DFT results

When YCuZnAl2 in I4mm is calculated with r2SCAN, the elastic constant (C11) is 178 GPa, the elastic constant (C12) is 35.6 GPa, the elastic constant (C13) is 72.7 GPa, the elastic constant (C33) is 148 GPa, the elastic constant (C44) is 64.4 GPa and the elastic constant (C66) is 58.9 GPa.

When Ba3InS4Cl in I4/mcm (geometry optimized at the r²SCAN+rVV10 level) is calculated with QSGW, the calculated least direct gap is 5.25 eV.

We ran r²SCAN shifted to the HSE06 gap on V2O3(SeO3)2 in P2_1/c and found that its refractive index at 589 nm (nearly perpendicular to the ab plane) is 2.11, its refractive index at 589 nm (along b) is 2.24 and its refractive index at 589 nm (at 8° from a) is 2.39.

When wurtzite-stannite Cu2HgSiS4 is calculated with HSE06, the calculated least direct gap is 1.69 eV, the calculated band gap with spin-orbit coupling is 1.69 eV, the density is 5.14 g/cm³ and the energy above competing phases is -30 meV/atom. As measured, it has a density of 5.2271 g/cm³ (orthorhombic, X-ray density).

We ran r²SCAN+U+rVV10 on Cs2CaCoCl6 in Fm-3m and found that its calculated band gap is 3.49 eV.

When Y5Rh2Bi in I4/mcm is calculated with r2SCAN, the states at the Fermi level per eV per atom of its element (Y 4d) is 0.89, the states at the Fermi level per eV per atom of its element (Rh 4d) is 0.31, the states at the Fermi level per eV per atom of its element (Bi 6s) is 0.012 and the states at the Fermi level per eV per atom of its element (Bi 6p) is 0.20.

We ran r2SCAN on Sc2MnPd5 in Pbam and found that its resistivity times mean free path along worst axis is 34.1 ×10⁻¹⁶ Ω m² and its spin polarisation of current is 19 %.

When Cu2InGaTe2Se2 in C2 is calculated with r²SCAN+rVV10, the net magnetic moment is 0.00 μB/atom.

We ran r²SCAN+rVV10 on CsRbHI3 in Cmcm and found that its formation energy is -1.12 eV/atom.

We ran r2SCAN on YRu2Ga2B in P4/mmm and found that its states at the Fermi level is 0.28 per eV per atom.

When NbOF3 in P-1 is calculated with r²SCAN+rVV10, the hole density of states mass is 16 m_e, the effective density of valence states at 300 K is 1.6e+21 per cm³ and the distance to the next valence band is 0.16 eV.

We ran PBEsol on Rb2Co2NiS4 in Fmmm and found that its lowest optical phonon at the zone centre (negative if imaginary) is 67.89 cm⁻¹.